First-principles data

Task: estimate the hybrid DFT (HSE06) result for Eu on Hf's site in amorphous HfO2 (mean over sites) (remark: this method failed its lab check; a learned potential made the glass).
Answer: acceptor level (-/0) above Ev 1.01 eV, acceptor level (-/0) below Ec 4.64 eV, double acceptor level (2-/-) above Ev 4.25 eV and double acceptor level (2-/-) below Ec 1.40 eV

Task: estimate the hybrid DFT (HSE06) result for interstitial H in Lu(SeO3)F (P21/m).
Answer: donor level (0/+) above Ev 2.96 eV, donor level (0/+) below Ec 2.45 eV, acceptor level (-/0) above Ev 3.24 eV and acceptor level (-/0) below Ec 2.18 eV

Task: estimate the hybrid DFT (HSE06) result for O on F's site in Li2GeF6 (P42/mnm) (site 4f at 0.28 0.28 0).
Answer: donor level (0/+) above Ev 1.67 eV, donor level (0/+) below Ec 7.14 eV, acceptor level (-/0) above Ev 4.65 eV and acceptor level (-/0) below Ec 4.16 eV

Task: estimate the hybrid DFT (HSE06) result for the point defect Mg_Cu in AgCuCdSiS4 (#82).
Answer: donor level (0/+) above Ev 2.08 eV and donor level (0/+) below Ec 0.03 eV

Q: What does hybrid DFT (HSE06) give for the point defect N_S in monoclinic copper germanium sulfide (site 4a at 0.38 0.08 0.13)?
A: The acceptor level (-/0) above Ev is 0.06 eV and the acceptor level (-/0) below Ec is 1.14 eV.

Q: What does r2SCAN with HSE06 band edges give for the point defect V_Mg in alpha-magnesium nitride?
A: The transition level (3+/4+) above Ev is 0.25 eV, the transition level (3+/4+) below Ec is 2.51 eV, the double acceptor level (2-/-) above Ev is 1.66 eV and the double acceptor level (2-/-) below Ec is 1.09 eV.

Q: What does r2SCAN with HSE06 band edges give for the point defect V_Si in zinc silicate (#122)?
A: The double donor level (+/2+) above Ev is 1.41 eV, the double donor level (+/2+) below Ec is 3.32 eV, the donor level (0/+) above Ev is 2.16 eV and the donor level (0/+) below Ec is 2.58 eV.

Task: estimate the r2SCAN with HSE06 band edges result for the point defect V_O in orthorhombic-I zirconia (#61) (site 8c at 0.13 0.71 0.37) (remark: further charges may be stable).
Answer: double donor level (+/2+) above Ev 3.65 eV, double donor level (+/2+) below Ec 1.73 eV, donor level (0/+) above Ev 4.14 eV and donor level (0/+) below Ec 1.24 eV

Task: estimate the hybrid DFT (HSE06) result for the As_Si-Si_C associate in 4H-silicon carbide (remark: As_Si–Si_C(+1) can rearrange into a lower defect; As_Si–Si_C can rearrange into a lower defect).
Answer: transition level (-/+) above Ev 3.12 eV and transition level (-/+) below Ec 0.02 eV

Task: estimate the DD-RSH-CAM result for the point defect V_O in SrY2Si3O10 (#2) (site 2i at 0.03 0.71 0.04).
Answer: transition level (0/2+) above Ev 4.77 eV, transition level (0/2+) below Ec 4.08 eV, acceptor level (-/0) above Ev 8.14 eV and acceptor level (-/0) below Ec 0.71 eV

Q: What does r2SCAN with HSE06 band edges give for the point defect V_Mg in MgGa2GeN4 (#121)?
A: The double acceptor level (2-/-) above Ev is 1.98 eV and the double acceptor level (2-/-) below Ec is 1.45 eV.

Task: estimate the r2SCAN with HSE06 band edges result for the point defect Si_P in LaAs2P3 (#11) (site 4f at 0.38 0.59 0.02).
Answer: acceptor level (-/0) above Ev 0.02 eV and acceptor level (-/0) below Ec 0.07 eV